{"compound": "NbLa2AsO8", "space_group": "I-4m2", "method": "DFT-r2SCAN", "ε(0)": 11.3}